Computed values

Crystal	Symmetry	System	observed	Functional	Result
V₆O₁₃	Fmmm, #69	-	V6O13 (phase not stated): band gap 0.12 eV (100 K, insulating phase, approximate, angle-integrated photoemission gap, soft X-ray photoemission)	HSE06 hybrid DFT	theoretical bandgap energy 0.00 eV
FeP3O9	Cc	-	-	r2SCAN+U	maximum altermagnetic spin splitting 0.06 eV; avg. altermagnetic splitting ΔE_avg 0.007 eV; E(lowest non-altermagnetic order) − E(lowest altermagnetic order) 0.6 meV per magnetic atom
Zn₃Co₂Y₂	C2/m, #12	-	-	r2SCAN meta-GGA	Co–Co nearest-neighbor distance 2.26 Å; first-neighbor distance r(Co–Zn) 2.39 Å; Zn–Zn nearest-neighbor distance 2.58 Å; first-neighbor distance r(Y–Co) 2.90 Å
Ta₂MgS₄	Imm2, #44	electrons in the conduction band	-	HSE06 + spin-orbit coupling	thermopower at 900 K for a doping level of 1e+18 cm⁻³ -98 μV/K; thermopower at 900 K for a doping level of 1e+19 cm⁻³ -336 μV/K; thermopower at 900 K for a doping level of 1e+20 cm⁻³ -294 μV/K; thermopower at 900 K for a doping level of 1e+21 cm⁻³ -122 μV/K